Computed values

With r²SCAN+rVV10, we obtain for tetragonal NaInAl2Te4 (space group #97) a density of 4.95 g/cm³, an energy above competing phases of 17 meV/atom and a cohesive energy of 3.29 eV/atom.
With r²SCAN+rVV10, we obtain for Ca5AgCl12 (space group C2/m) an other spins edge below the valence band top of 0.12 eV and an other spins edge above the conduction band bottom of 4.56 eV.
With r²SCAN+rVV10, we obtain for monoclinic La4SnAs2Te (space group #10) a formation energy of -1.62 eV/atom.
With GGA-PBEsol, we obtain for NpGa3 (space group P4/mmm) (remark: not the ground state) a volume of 18.4 Å³/atom.
With r²SCAN, we obtain for tetragonal BaCu6As2 (space group #123) a formation energy of -0.34 eV/atom.
Calculations on the PdBi2–Ge(111) interface with r²SCAN yield an interface energy of 0.52 J/m².
Calculations on hexagonal ordered Hf0.5Ti0.5As0.5P0.5 (space group #187) with r²SCAN yield a colour CIELAB (L*) of 75, a colour CIELAB (a*) of -1, a colour CIELAB (b*) of 4 and a colour CIELAB (C*) of 4.
With r²SCAN+U, we obtain for tetragonal CrSnSbO6 (space group #102) a field gradient Vzz (Sb) of -4.72 ×10²¹ V/m², a field gradient's asymmetry (Sb) of 0.59, a quadrupole coupling size (Sb) of 62.0 MHz and a highest NQR line (Sb) of 17.5 MHz.